DFT results

With r2SCAN+D3(BJ), we obtain for C12H10CuN12 (P-1) (ε_biax = -1.5% in the (001) plane) a lattice constant a of 6.161 Å, a lattice constant b of 6.991 Å, a lattice constant c of 9.285 Å, a density of 1.797 g/cm³, a mean distance to the nearest neighbour of 1.168 Å and a shortest distance from H to its first shell of neighbours of 1.009 Å. Calculations on BaMg2AsBi (Cm) (Cm ordered phase, 61% dissimilar pairs) with HSE yield a volume of 30 Å³ per atom. With r²SCAN, we obtain for PtAu2Al6 (Immm) a mean Bader charge (Pt) of -4.29 e, a mean Bader charge (Au) of -3.53 e and a mean Bader charge (Al) of 1.89 e. With r²SCAN, we obtain for ScTaNi4Al2 (P4/mmm) an electrons per atom (filled shells, Sc 3d) of 2.0, a band centre from the Fermi level (filled shells, Sc 3d) of -2.63 eV, an electrons per atom (filled shells, Ta 5d) of 4.1, a band centre from the Fermi level (filled shells, Ta 5d) of -3.30 eV, an electrons per atom (filled shells, Ni 3d) of 8.9 and a band centre from the Fermi level (filled shells, Ni 3d) of -2.32 eV. Calculations on TaCoAu (I4mm) with r²SCAN yield a quadrupole coupling size (Co) of 69.0 MHz and a highest NQR line (Co) of 14.7 MHz. With r²SCAN, we obtain for Zr2PdPtSn2 (Pm) a mean Bader basin volume (Zr) of 15.1 Å³, a mean Bader basin volume (Pd) of 23.4 Å³, a mean Bader basin volume (Pt) of 26.8 Å³ and a mean Bader basin volume (Sn) of 24.3 Å³. Calculations on Ni9GeAs2 (P4/mmm) with r²SCAN yield an electrons per atom (filled shells, Ni 3d) of 8.9, a band centre from the Fermi level (filled shells, Ni 3d) of -2.18 eV, an electrons per atom (filled shells, Ge 4s) of 1.5, a band centre from the Fermi level (filled shells, Ge 4s) of -10.13 eV, an electrons per atom (filled shells, Ge 4p) of 3.0 and a band centre from the Fermi level (filled shells, Ge 4p) of -5.17 eV. With HSE06 + SOC, we obtain for hole carriers in double perovskite Ca2TiSiO6 a Seebeck coefficient at 300 K (doping 1e+18 per cm³) of 688 μV/K, a Seebeck coefficient at 300 K (doping 1e+19 per cm³) of 490 μV/K, a Seebeck coefficient at 300 K (doping 1e+20 per cm³) of 296 μV/K and a Seebeck coefficient at 300 K (doping 1e+21 per cm³) of 131 μV/K. With r²SCAN, we obtain for platinum(II) sulfate (P42/m) a formation energy of -1.0 eV per atom. With r²SCAN, we obtain for Gd2CI (P63/mmc) a plasma frequency of 2.19 eV, a rms Fermi velocity of 4.05 ×10⁵ m/s, a resistivity times mean free path of 45.8 ×10⁻¹⁶ Ω m², a lowest plasma frequency of 1.24 eV, a highest plasma frequency of 2.53 eV and a resistivity times mean free path along best axis of 34.8 ×10⁻¹⁶ Ω m². Calculations on the orthorhombic La3TaO7(110)/monoclinic PbTi3O7(001) interface with r2SCAN+rVV10 with HSE06 band edges yield a valence offset (film less substrate) of -0.31 eV and a conduction offset (film less substrate) of 1.33 eV. Calculations on Ba2Cu3O4F2 (I4/mmm) with r²SCAN yield an effective density of valence states at 300 K of 8.8e+19 per cm³, a distance to the next valence band of its spin of 0.98 eV and a distance to the valence top of the other spin of 0.59 eV.